Simulation summary

Crystal	Space group	Case	Method	Average nearest-neighbour interatomic distance [Å]	Minimum first-shell coordination distance d_min of As [Å]	Longest As–neighbour distance in the first coordination sphere [Å]
CuPt-ordered Ga₀.₅Al₀.₅As	R3m	+1.5% (0001) biaxial strain, out-of-plane dimension fixed	r²SCAN	2.470	2.470	2.489